Calculated properties

Formula  Space group  Theory  Energy above hull [meV/atom]  Density [g/cm³]  Formation energy with spin-orbit coupling [eV/atom]
MnSrO₂I  Cmcm, no. 63  r²SCAN+U  0.0  4.64  -2.308